Computed values

compound & space group & functional & result \\
\hline
NaAcFeH$_6$ & P3m1, no. 156 & HSE & volume of the conventional unit cell 93.30 Å³; number of atoms in the cell 9 \\
bismuth scandium oxide & R3m, no. 160 & GGA-PBE & volume of the conventional unit cell (hexagonal axes, 15 atoms) 227.1 Å³ \\
RbNaS & P4/nmm & MS0 & volume of the conventional unit cell 167.0 Å³; number of atoms in the cell 6 \\
Ca$_2$MgCuSb$_4$ & P$\bar{4}$m2, no. 115 & GGA-PBEsol & volume of the conventional unit cell (8 atoms) 198.6 Å³ \\
Si$_2$HCl$_5$ & P2$_1$/c, no. 14 & PET-MAD-S 1.6+D3(BJ) (machine-learned potential) & volume of the conventional unit cell (Z = 4) 837.9 Å³ \\
copper & - & GGA-PBEsol & volume of the conventional unit cell (4 atoms) 45.80 Å³ \\
Pd$_5$CuZn$_4$ & P4/mmm, no. 123 & r²SCAN & volume of the conventional unit cell 137.6 Å³; number of atoms in the cell 10; volume per atom 13.76 Å³ \\
CaFeSn2O6 & P42/nmc & r²SCAN+U & volume of the conventional unit cell 473.2 Å³; number of formula units Z 4; volume per atom 11.83 Å³ \\
LuIn$_3$C$_6$N$_{12}$ & R3, no. 146 & PET-MAD-S 1.6 (machine-learned potential) & volume of the conventional unit cell (hexagonal axes) 944.7 Å³; number of formula units Z 3 \\
HfCo4As2 & P42/mnm & PET-OMat-S (machine-learned potential) & volume of the conventional unit cell (Z = 2) 183.3 Å³ \\
HfGa & P$\bar{6}$m2, no. 187 & GGA-PBEsol & volume of the conventional unit cell 37.47 Å³; number of formula units Z 1 \\
Sc$_3$GeSe$_2$ & Immm, no. 71 & GGA-PBEsol & volume of the conventional unit cell 238.7 Å³; number of formula units Z 2 \\
Sr$_2$NiPt & R3m, no. 160 & r²SCAN+rVV10 & volume of the conventional unit cell (hexagonal axes) 363.8 Å³; number of formula units Z 3 \\
Pb$_2$Cd$_3$SnS$_6$ & P3m1, no. 156 & MS-PBEl & volume of the conventional unit cell (Z = 1) 280.0 Å³ \\
ordered ZnSe$_{0.6}$Te$_{0.4}$ & Imm2, no. 44 & Stillinger-Weber (force field) & volume of the conventional unit cell (20 atoms) 500.5 Å³ \\
CaZnO$_2$ & P$\bar{6}$m2, no. 187 & GGA-PBE & volume of the conventional unit cell (4 atoms) 57.15 Å³; volume per atom 14.29 Å³ \\